Formula	Symmetry	Theory	Remark	Barrier to splitting gaseous N2 in RPBE [eV]	Barrier to splitting adsorbed N2 in RPBE [eV]	Transition-state energy for splitting N2 in RPBE [eV]	Energy of N2's fragments side by side in RPBE [eV]
tetragonal Tm-Zr-Ga compound TmZrGa4(0 0 1) surface	I-4m2	RPBE	on the Tm side of (001), next to Ga and Tm	0.34	0.63	0.34	-1.58